Simulation summary

WC predicts that SnPt3O8 (tin platinum oxide) [C2/m, #12] has a conventional cell volume (24 atoms) of 265.8 Å³.
HISS gives BaEu2Cu6Al3 [C2/m] a conventional cell volume (Z = 2) of 527.3 Å³.
MACE-MPA-0 (machine-learned potential) gives HfMn2AsP [P4/nmm, #129] a unit-cell volume (Z = 2) of 142.5 Å³ and a volume per atom of 14.25 Å³.
SevenNet-0 (machine-learned potential) gives CrB-type HfNi a volume of the conventional unit cell of 130.0 Å³ and a number of atoms in the cell of 8.
PET-OMat-S (machine-learned potential) predicts that quartz-type AlAsO4 has a unit cell volume of 262.6 Å³ and a number of atoms in the cell of 18.
r2SCAN+rVV10 gives chalcopyrite CdSnAs2 a unit cell volume of 447.5 Å³ and a number of formula units Z of 4.
DFT-r2SCAN predicts that the Cu-In compound CuIn3 [Cmcm, #63] has a volume of the conventional unit cell (16 atoms) of 357.3 Å³ and a volume per atom of 22.33 Å³.
DFT-r2SCAN predicts that GeSi3 [P3m1] has a volume of the conventional unit cell of 248.2 Å³, a number of formula units Z of 3 and a volume per atom of 20.68 Å³.
rSCAN predicts that BiTe [F-43m] has a volume of the unit cell of 372.7 Å³ and a number of atoms in the cell of 8.
DFT-PBE predicts that cubic SrSnO3 [Pm-3m] has a unit cell volume of 68.98 Å³, a number of formula units Z of 1 and a volume per atom of 13.80 Å³.
DFT-r2SCAN predicts that C14 ScFe2 [P63/mmc, #194] has a unit cell volume (Z = 4) of 175.3 Å³ and a volume per atom of 14.61 Å³.
DFT-HSE06 gives Zn3HgS4 (zinc mercury sulfide) [P-43m, #215] a volume of the unit cell of 170.7 Å³ and a number of formula units Z of 1.
DFT-PBEsol predicts that Hf3C2N [I4/mmm, #139] has a unit cell volume (12 atoms) of 143.1 Å³.
DFT-r2SCAN gives Y3Hf(PO4)4 [P1, #1] a volume of the unit cell (24 atoms) of 267.1 Å³ and a volume per atom of 11.13 Å³.
PET-OMat-S (machine-learned potential) gives the Zr-Cu compound ZrCu [Pm-3m, #221] a conventional cell volume (Z = 1) of 34.80 Å³.
DFT-PBEsol predicts that HoH2O2Cl [P21/m, #11] has a unit-cell volume (12 atoms) of 137.3 Å³.
DFT-r2SCAN gives the Ni-In compound Ni5In [P-62m, #189] (remark: doubtful) a volume of the conventional unit cell (6 atoms) of 71.94 Å³.
r2SCAN+rVV10 predicts that the Rh-In-Bi compound Rh4In3Bi [Im-3m, #229] has a unit cell volume of 272.8 Å³, a number of atoms in the cell of 16 and a volume per atom of 17.05 Å³.
LAK predicts that AgNbO3 [R3c] has a unit cell volume (hexagonal axes) of 384.6 Å³ and a number of atoms in the cell of 30.
PET-OMat-S (machine-learned potential) predicts that the Be-Co compound Be12Co [I4/mmm, #139] has a unit-cell volume of 209.3 Å³ and a number of atoms in the cell of 26.
DFT-PBEsol gives CeS2 (cerium sulfide) [Fm-3m, #225] a unit cell volume of 270.2 Å³ and a number of formula units Z of 4.
DFT-PBEsol gives W3MoC4 (tungsten molybdenum carbide) [Pmm2, #25] a volume of the unit cell of 82.04 Å³, a number of formula units Z of 1 and a volume per atom of 10.25 Å³.
PET-OMat-S (machine-learned potential) gives the Nb-Rh-Zn compound NbRh2Zn [I4/mmm, #139] a unit cell volume of 119.7 Å³ and a number of atoms in the cell of 8.
BEEF-vdW gives InGaP2 (indium gallium phosphide) [P3m1, #156] a unit cell volume of 95.41 Å³, a number of formula units Z of 1 and a volume per atom of 23.85 Å³.